tetragonal HfZrHg2 (space group No. 99) by r2SCAN+SOC → unit cell volume 84.89 Å³, number of formula units Z 1, volume per atom 21.22 Å³
Cd2AsSe4F (space group Pnnm) by r2SCAN+rVV10 → unit cell volume 777.9 Å³, number of atoms in the cell 32